Calculated properties

r²SCAN run on Pt5ZnAl2 (Cmmm) finished: magnitude of CQ(Al) = 0.903 MHz, highest Al NQR frequency = 0.265 MHz